lanthanum calcium oxyborate (Ca₄LaO(BO₃)₃) (Cm, #8), V_Ca center, 4b site (0.13, 0.32, 0.34), under growth conditions most favorable to the defect
functional: r²SCAN with HSE06 band edges
remark: further charges may be stable
formation energy with Fermi level in mid gap: 0.56 eV

Hg₂As₃Br (C2/c, #15), Se_Br center, at the defect's most favorable μ limit
functional: r²SCAN+rVV10 with HSE06 band edges
formation energy with Fermi level in mid gap: 0.72 eV

thoreaulite (SnTa₂O₆), V_O center, 8f site at (0.07, 0.08, 0.59), most favorable growth conditions for the defect
functional: r²SCAN with HSE06 band edges
remark: further charges may be stable
formation energy with Fermi level in mid gap: 1.96 eV

BaSnS₃ (Pnma, #62), S_Sn center, at the defect's most favorable μ limit
functional: r²SCAN+rVV10 with HSE06 band edges
remark: further charges may be stable
formation energy with Fermi level in mid gap: 1.49 eV

ullmannite-type IrSbSe, V_Se center, at the defect's most favorable μ limit
functional: r²SCAN with HSE06 band edges
remark: further charges may be stable
formation energy with Fermi level in mid gap: 2.81 eV

AgScSe₂ (P-3m1, #164), Agᵢ center, at the defect's most favorable μ limit
functional: r²SCAN with HSE06 band edges
formation energy with Fermi level in mid gap: 1.06 eV

Cu₂HfTe₃ (C2/m, #12), V_Te center, 4i, frac. coords. 0.42 0 0.64, growth conditions minimizing the defect's E_form
functional: r²SCAN with HSE06 band edges
formation energy with Fermi level in mid gap: 2.81 eV

Na₂Ca₃B₅O₈(SO₄)₂(OH)₂Cl (C2/c, #15), Se_Cl center, at the defect's most favorable μ limit
functional: r²SCAN with HSE06 band edges
formation energy with Fermi level in mid gap: 1.25 eV

beryllium carbide (Be₂C) (Fm-3m, #225), Beᵢ center, at the defect's most favorable μ limit
functional: r²SCAN with HSE06 band edges
remark: further charges may be stable
formation energy with Fermi level in mid gap: 4.48 eV

zinc antimonite (ZnSb₂O₄) (P4₂/mbc, #135), V_Zn center, at the defect's most favorable μ limit
functional: r²SCAN with HSE06 band edges
formation energy with Fermi level in mid gap: 2.51 eV

half-Heusler YNiSb, Te_Sb center, at the defect's most favorable μ limit
functional: r²SCAN with HSE06 band edges
formation energy with Fermi level in mid gap: 0.43 eV

aluminum antimonide (AlSb) (F-43m, #216), Be_Al center, at the defect's most favorable μ limit
functional: r²SCAN+rVV10 with HSE06 band edges
formation energy with Fermi level in mid gap: -0.02 eV

Ga₂TeSe₂ (I4₁md, #109), V_Se center, at the defect's most favorable μ limit
functional: r²SCAN+rVV10 with HSE06 band edges
formation energy with Fermi level in mid gap: 1.62 eV

K₂Mg₂AsP (P4mm, #99), Ba_K center, 1b site (0.5, 0.5, 0.28), under growth conditions most favorable to the defect
functional: r²SCAN+rVV10 with HSE06 band edges
formation energy with Fermi level in mid gap: -0.02 eV

AgCu₂PS₄ (I-42m, #121), Zn_Cu center, at the defect's most favorable μ limit
functional: r²SCAN with HSE06 band edges
remark: further charges may be stable
formation energy with Fermi level in mid gap: 1.04 eV

C₂₀H₁₀BF₂N₃S₄ (P-1, #2), O_F center, Wyckoff position 2i (0.4, 0.78, 0.13), chemical potentials set by the decomposition products
functional: r²SCAN+rVV10 with HSE06 band edges
formation energy with Fermi level in mid gap: 1.93 eV

La4Zr3O12 (P1), Zr on La's site, site 1a at 0.56 0.09 0.26, in the growth that favours it most
functional: r²SCAN with HSE06 band edges
formation energy with Fermi level in mid gap: -1.06 eV

rutile magnesium fluoride (P4₂/mnm, #136), V_F center, at the defect's most favorable μ limit
functional: r²SCAN with HSE06 band edges
formation energy with Fermi level in mid gap: -0.69 eV

potassium metatitanate (Cmcm, No. 63), substitutional thulium on the potassium site, in the growth limit that most favours this defect
functional: r²SCAN with HSE06 band edges
remark: further charges may be stable
formation energy with Fermi level in mid gap: -1.11 eV

CuPN₂ (I-42d, #122), S_N center, equilibrated with the crystal's decomposition phases
functional: r²SCAN with HSE06 band edges
formation energy with Fermi level in mid gap: 3.13 eV

InGeTe₃ (P-31m, #162), F_Te center, at the defect's most favorable μ limit
functional: r²SCAN+rVV10 with HSE06 band edges
formation energy with Fermi level in mid gap: 0.92 eV

rhombohedral lanthanum oxyfluoride, V_O center, at the defect's most favorable μ limit
functional: r²SCAN with HSE06 band edges
remark: further charges may be stable
formation energy with Fermi level in mid gap: -1.42 eV

SrMg₂Bi₂ (P-3m1, #164), V_Sr center, at the defect's most favorable μ limit
functional: r²SCAN+rVV10 with HSE06 band edges
formation energy with Fermi level in mid gap: 0.65 eV

ZnAl10O16 (R3m), Ni on Zn's site, in the growth that favours it most
functional: r²SCAN with HSE06 band edges
remark: further charges may be stable
formation energy with Fermi level in mid gap: 0.45 eV